Calculated properties

Formula	Symmetry	Theory	Energy above hull [meV/atom]	Cohesive energy [eV/atom]	States at Fermi level [per eV per atom]	Unenhanced Sommerfeld coefficient [mJ/(mol K²)]	Density [g/cm³]	Formation energy with spin-orbit coupling [eV/atom]
Ta3Nb2In	C2/m	r²SCAN	62	6.51	0.86	12.18	12.56	0.006